Simulation summary

crystal & space group & theory & remark & result \\
\hline
Li6Be3Si2Ge & Imm2 & r2SCAN meta-GGA & - & cell volume 288.8 Å³; number of atoms in the cell 24 \\
TiVCo$_{2}$Bi$_{2}$ intermetallic & #115 & MS0 & doubtful & unit cell volume 108.3 Å³; number of formula units Z 1 \\
barium indium gallium germanide Ba$_{3}$InGaGe$_{2}$ & #44 & r2SCAN meta-GGA & - & cell volume V (Z = 2) 461.3 Å³ \\
Sn$_{4}$SeTe$_{3}$ & #123 & PET-OMat-S (machine-learned potential) & - & cell volume 253.3 Å³; number of formula units Z 1 \\
Nb$_{7}$Ir intermetallic & #139 & PET-OMat-S (machine-learned potential) & - & volume of the conventional unit cell (16 atoms) 283.3 Å³ \\
yttrium tungsten carbide YWC$_{2}$ & #194 & r2SCAN meta-GGA & - & unit-cell volume (8 atoms) 99.76 Å³ \\
Pd$_{12}$Zr$_{2}$GeSi$_{3}$ & #174 & GGA-PBE & - & volume of the conventional unit cell 278.1 Å³; number of formula units Z 1; volume per atom 15.45 Å³ \\
vanadium aluminum tin carbide V$_{4}$AlSnC$_{2}$ & #187 & GGA-PBEsol & - & unit cell volume 98.99 Å³; number of atoms in the cell 8; volume per atom 12.37 Å³ \\